LiMn4O8 in R-3m
functional: PBE
remark: another spin order may be lower
net moment per formula unit: 11.00 μB

U$_2$Y$_2$S$_3$ in R$\bar{3}$m, No. 166
functional: r2SCAN
total magnetic moment per formula unit: 0.00 Bohr magnetons

Nb$_6$SnS$_{14}$ in R3, No. 146
functional: r²SCAN+rVV10
total magnetic moment: 0.00 μB per formula unit

Ge3O4F4 in Pm
functional: r²SCAN+rVV10
total magnetic moment: 0.00 μB per formula unit

Fe$_2$Ba$_3$O$_5$F$_2$ in I4/mmm, No. 139
functional: r2SCAN
total magnetic moment per formula unit: 0.00 μB

CoPd$_2$Hf in P4/mmm, No. 123
functional: SCAN+rVV10
remark: other calculations of this phase find no net moment
magnetic moment: 0.84 μB per formula unit

Na$_8$CsBr in Amm2, No. 38
functional: optB86b-vdW
net magnetic moment: 0.00 μB per formula unit

Pd$_3$Fe$_5$B in Pm, No. 6
functional: r2SCAN
magnetic moment: 0.00 μB/formula unit

Pd$_2$Ag$_6$Ru in Immm, No. 71
functional: r2SCAN
remark: doubtful; another spin order may be lower
net moment per formula unit: 2.45 μB

Sr4MgFe3O12 in Im-3m
functional: r2SCAN
net magnetic moment: 10.26 μB/formula unit

CuNiCo in I4mm, No. 107
functional: PBEsol+SOC
remark: another spin order may be lower
magnetic moment: 2.16 μB per formula unit

Cu2NiO2 in P-3m1
functional: HSE06
remark: another spin order may be lower
total magnetic moment: 1.81 μB per formula unit

RuCoCr$_2$ in Pmmm, No. 47
functional: r2SCAN
total magnetic moment: 3.0 μB/formula unit

Bi$_2$Pb$_2$O$_4$S in P2/m, No. 10
functional: rev-vdW-DF2
net moment per formula unit: 0.00 μB

TaHfCa$_2$N$_4$ in R$\bar{3}$m, No. 166
functional: r2SCAN
magnetic moment: 0.00 μB/formula unit

rutile VO$_2$
functional: N12
total spin moment per formula unit: 0.99 μB

KLaMn2Ge2 in P4/nmm
functional: r2SCAN
total spin moment per formula unit: 0.00 μB

CoP2O6 in P-31m
functional: PBEsol
remark: not the ground state
net magnetic moment: 3.00 μB per formula unit

NiGeWO6 in P21/c
functional: r²SCAN+U
remark: the magnetic order is undecided
net magnetic moment: 0.00 μB/formula unit

UNa$_2$Te$_2$O$_{10}$ in C2/m, No. 12
functional: r2SCAN
magnetic moment per formula unit: 0.00 μB

Mn$_3$TeCl$_{10}$ in Pnn2, No. 34
functional: r²SCAN+rVV10
remark: the magnetic order is undecided
net magnetic moment: 5.00 μB per formula unit

Tl3PaF8 in Pm-3m
functional: r2SCAN
magnetic moment per formula unit: 0.00 μB

In$_4$Fe$_3$Mn in P4/mmm, No. 123
functional: optPBE-vdW
remark: another spin order may be lower
total magnetic moment per formula unit: 10.18 Bohr magnetons

MnSrBa$_2$S$_5$O in I4mm, No. 107
functional: r2SCAN
remark: another spin order may be lower
magnetic moment per formula unit: 1.35 μB